DFT results

formula	space group	case	functional	remark	result
ZrF₄	P2₁/c	Cu in an interstitial position (Cuᵢ), under the most favorable growth conditions for the defect	r²SCAN with HSE06 band edges	further charges may be stable	E_f(q = +3, EF = E_VBM) -7.98 eV; E_f(q = +2, EF = E_VBM) -7.20 eV; E_f(q = +1, EF = E_VBM) -2.98 eV; E_f(q = 0, EF = E_VBM) 3.49 eV; E_f(q = -1, EF = E_VBM) 11.52 eV
M-LiTa₃O₈	-	vacancy on the Ta sublattice (VTa), at (0.24, 0.09, 0.75), Wyckoff 8f, defect E_form minimized over allowed chemical potentials	r²SCAN with HSE06 band edges	-	E_f(q = +3, EF = E_VBM) 3.12 eV; E_f(q = +2, EF = E_VBM) 3.98 eV; E_f(q = 0, EF = E_VBM) 6.47 eV; E_f(q = -1, EF = E_VBM) 8.51 eV; E_f(q = -2, EF = E_VBM) 10.76 eV; E_f(q = -3, EF = E_VBM) 13.29 eV